Simulation summary

Task: estimate the HSE06 hybrid DFT result for NbGaO$_4$ [P2/c].
Answer: shortest distance between two atoms 1.883 Å

Task: estimate the r2SCAN meta-GGA result for Zr$_3$Ni$_2$Ge$_4$ [C2/m].
Answer: shortest distance between two atoms 2.306 Å